DFT results

## ThFe<sub>2</sub>SiC (Cmcm), hydrogen at an interstitial site (H<sub>i</sub>)
r2SCAN meta-GGA results
binding energy of one added H atom: -0.47 eV
volume that one added H atom takes up: 1.2 Å³
change of the cell's net moment with one H atom added: 0.03 μB

## SrAg<sub>5</sub> (P6/mmm), (10-11) slab, terminated by half a plane of Ag over Ag and Ag
r2SCAN meta-GGA results
work function: 3.99 eV